Calculated properties

| Formula | Space group | Method | Remark | Maximum local spin moment [μ_B] |
|---|---|---|---|---|
| CrAlSe$_3$ | Cmc2$_1$, No. 36 | vdW-DF-cx | - | 2.995 |
| UAuP2 | I4/mmm | HISS | doubtful | 1.835 |